Cu$_2$VS$_4$ [P-42m] | rev-vdW-DF2 | unit-cell volume 142.3 Å³ | number of atoms in the cell 7 | volume per atom 20.33 Å³
Mg$_3$Zn$_3$S$_4$Te$_2$ [P3m1] | DFT-PBEsol | unit-cell volume 285.5 Å³ | number of formula units Z 1
CaYPt [Pnma] | DFT-r2SCAN | unit-cell volume (12 atoms) 312.7 Å³ | volume per atom 26.06 Å³
NbRu$_5$ [P-62m] | r2SCAN+rVV10 | unit-cell volume (6 atoms) 84.47 Å³ | volume per atom 14.08 Å³
Sc$_2$Ni$_4$AlSi$_3$ [P-4m2] | PET-MAD-S 1.6 (machine-learned potential) | unit-cell volume 138.8 Å³ | number of atoms in the cell 10 | volume per atom 13.88 Å³
ordered Ge$_{0.25}$Si$_{0.75}$C [P3m1] | PET-OMat-S+D3(BJ) (machine-learned potential) | unit-cell volume 85.33 Å³ | number of atoms in the cell 8
Cs$_2$NiSb$_2$ [Pnma] | DFT-r2SCAN | unit-cell volume (20 atoms) 806.2 Å³
Hf$_3$NiIr$_2$ZnGa$_2$ [Amm2] | DFT-r2SCAN | unit-cell volume 291.6 Å³ | number of formula units Z 2
Nb$_4$Mn$_4$Ni$_4$Zn$_3$Ga [P-43m] | DFT-HSE06 | unit-cell volume (Z = 1) 209.2 Å³
HfZnNi [I4mm] | DFT-PBEsol | unit-cell volume (Z = 2) 88.61 Å³
Nb$_5$Ge$_3$ [I4/mcm] | DFT-PBE | unit-cell volume 541.5 Å³ | number of formula units Z 4
ordered CdSiP$_{1.5}$Sb$_{0.5}$ [C2] | MACE-MPA-0 (machine-learned potential) | unit-cell volume (16 atoms) 381.0 Å³
full-Heusler Ru$_2$VSi | AM05 | unit-cell volume (16 atoms) 201.3 Å³
SnSSe [C2/m] | r2SCAN+D3(BJ)-ATM | unit-cell volume 599.1 Å³ | number of atoms in the cell 24 | volume per atom 24.96 Å³
V5Te2 [I4/mmm] | HSE06+D3(BJ) | unit-cell volume 220.8 Å³ | number of formula units Z 2
Pd$_4$GeP [Pnma] | DFT-r2SCAN | unit-cell volume 351.8 Å³ | number of formula units Z 4 | volume per atom 14.66 Å³